Computed values

When the (110) surface of FeCo4Al3 (P4/mmm) (10.0 Å film) is calculated with DFT (PBEsol), the vacuum work function is 4.9 eV.
When the Hf2TaSi2(211) surface (P4/mbm) is calculated with DFT (PBEsol), the vacuum work function is 4.1 eV.
When the ScRh2Ge(101) surface (I4/mmm) (half a layer of Sc termination above Rh) is calculated with DFT (r2SCAN), the vacuum work function is 2.8 eV.
We ran DFT (r2SCAN) on the Sr2ScIrO6(20-1) surface (C2/m) (half a layer of Sc termination above 2 O) and found that its vacuum work function is 2.3 eV.